TaNbB4 (Pmma), superlattice with a 2 + 2 repeat by r²SCAN -> intrinsic resistivity at 300 K 11.4 μΩ cm
Ti6MnP2 (P-62m), (10-10) slab, 11.7 Å slab by PBEsol -> net magnetization 0.11 μB/atom
TiS3 monolayer/ZrSiSe interface by r2SCAN+rVV10 with HSE06 band edges (remark: this method failed a lab check: a barrier's change between two contacts, against spectra) -> n-type Schottky barrier height 0.367 eV, p-type Schottky barrier height 0.748 eV
TaNbP2O10 (Amm2) by HSE06 -> calculated minimum direct band gap 4.568 eV, directionally averaged hole effective mass (harmonic mean) 1.998 mₑ, G_Hill 42.28 GPa, Hill-averaged Young's modulus 114.7 GPa, Poisson's ratio from the Hill-averaged bulk and shear moduli 0.357, aggregate compressional wave velocity V_P 6.576 km s⁻¹